{"formula": "K4RhO4", "sg": "C2/m", "xc": "r2SCAN", "Rh–O nearest-neighbor distance [Å]": 1.91, "K–O nearest-neighbor distance [Å]": 2.64}
{"formula": "RbYCdCl6", "sg": "P-31c", "xc": "r2SCAN+rVV10", "splitting of the top two valence bands [eV]": 0.00}
{"formula": "cesium hexafluoroiodate(V)", "sg": "R-3m", "xc": "HSE06+BSE", "Eb (lowest direct exciton) [eV]": 2.560, "photon energy of the first optically allowed exciton resonance [eV]": 2.784, "lowest photon energy hν with α ≥ 10 μm⁻¹ [eV]": 2.694, "589 nm reflectivity [%]": 6.506, "n at 589 nm": 1.685}
{"formula": "Li4RhO4", "sg": "P-1", "xc": "r2SCAN", "saturation magnetisation μ_0M_s [T]": 0.13}
{"formula": "ZrIn2", "sg": "I41/amd", "xc": "r2SCAN", "principal EFG component Vzz at the Zr site [×10²¹ V/m²]": -2.41, "EFG asymmetry parameter η at the Zr site": 0.75, "unsigned quadrupole coupling constant (QCC) of Zr [MHz]": 10.2, "highest ν_NQR(Zr) [MHz]": 2.82}
{"formula": "amorphous silicon magnesium boron oxynitride (Si0.63Mg0.21B0.16O1.223N0.325)", "xc": "r2SCAN", "remark": "a learned potential made the glass", "static k value": 5.997}
{"formula": "Ga5AlAs4Sb2", "sg": "Pmm2", "case": "Si on the Ga site (site 2 of 5), 1 in 10", "xc": "HSE06", "calculated widest gap in the density of states around EF [eV]": 0.708, "calculated energy gap between occupied and unoccupied states [eV]": 0.000}
{"formula": "ordered Rb0.5Na0.5AlBr4", "sg": "R-3", "xc": "r2SCAN+rVV10", "electron effective mass mn* (density of states) [m₀]": 0.36, "electron effective density of states (Nc) at 300 K [cm^-3]": 5.4e+18, "ΔE to next CB [eV]": 1.08, "hole effective mass [m₀]": 8.7, "density of states effective mass of holes [m₀]": 17, "valence band effective density of states Nv at 300 K [cm^-3]": 1.7e+21}
{"formula": "KB2AsO6", "sg": "R-3", "xc": "r2SCAN", "remark": "doubtful", "directionally averaged hole effective mass (harmonic mean) [m₀]": 2.932}
{"formula": "Mn3(PO4)2", "sg": "P21/c", "xc": "r2SCAN+U", "ΔE to next VB (same spin) [eV]": 0.00}
{"formula": "BaIn6", "sg": "Cmcm", "xc": "r2SCAN", "worst-axis resistivity scaling figure of merit ρ0 × λ [×10⁻¹⁶ Ω m²]": 51.2}
{"formula": "CoNiSb4", "sg": "P2/m", "xc": "r2SCAN", "R(450 nm) [%]": 57, "R(550 nm) [%]": 57, "R(633 nm) [%]": 57, "R(650 nm) [%]": 57}
{"formula": "V11Al", "sg": "Immm", "xc": "r2SCAN", "remark": "With all its spins parallel, the crystal lies 20 meV per spin above this order in r2SCAN, which is far less than in the model. So its spins don't follow the model, and none of these values can be relied on", "AFM ordering temperature (TN) [K]": 354, "mean-field transition temperature TMF [K]": 552, "θCW [K]": -428, "magnon bandwidth W [meV]": 455, "highest magnon speed [km s⁻¹]": 87, "minimum spin-wave velocity [km s⁻¹]": 39}
{"formula": "Yb2TcH6", "sg": "Fm-3m", "xc": "r2SCAN", "ΔHf [eV per atom]": -0.7}
{"formula": "pyrite-type manganese diselenide", "xc": "revTPSS", "spin magnetic moment μS on the manganese atom [Bohr magnetons]": 4.08, "experimental value": "ordered moment 5 μB (pyrite, for Mn)"}
{"formula": "Tl3Sm2ErSe6", "sg": "C2/m", "xc": "r2SCAN+rVV10", "average volume per atom [Å³/atom]": 29}
{"formula": "Sn6Sb4OTe(1 3 1) slab", "sg": "Cm", "xc": "r2SCAN", "γ_surf [J/m²]": 0.3}
{"formula": "Zr6Ni16Ge7", "sg": "Fm-3m", "xc": "r2SCAN", "K0 [GPa]": 190}
{"formula": "La2CoRh", "sg": "Amm2", "xc": "r2SCAN", "g(EF) [per eV per atom]": 0.56}
{"formula": "Ba2PtZn7", "sg": "P-4m2", "xc": "r2SCAN", "L* (CIELAB colour)": 83, "a*": 2, "b* value": 3, "C* (CIELAB color)": 4}
{"formula": "Pb3GeO5", "sg": "P21", "case": "missing O atom, site 2a at 0.12 0.69 0.89", "xc": "HSE06", "remark": "further charges may be stable", "(+2/+1) double donor level above the valence band [eV]": 1.69, "(+2/+1) double donor level below the conduction band [eV]": 1.61, "(+1/0) donor level above the valence band [eV]": 1.73, "(+1/0) donor level below the conduction band [eV]": 1.57, "(0/−2) transition level above the valence band [eV]": 3.21, "(0/−2) transition level below the conduction band [eV]": 0.10}
{"formula": "SnGeO3", "sg": "R-3", "xc": "r2SCAN shifted to the HSE06 gap", "n∞": 1.96, "optical dielectric constant": 3.84, "n at 589 nm": 2.03, "Δn(λ → ∞)": 0.005, "birefringence Δn at 589 nm": 0.001, "Abbe no.": 18}
{"formula": "MoMn2", "sg": "Fd-3m", "xc": "r2SCAN with spin–orbit coupling", "magnetic anisotropy constant K [MJ/m³]": -2.47, "magnetic anisotropy ΔE [meV per magnetic atom]": -0.32}
{"formula": "La2SnO5", "sg": "P21/c", "xc": "r2SCAN+rVV10", "magnetic moment [μ_B/atom]": 0.0}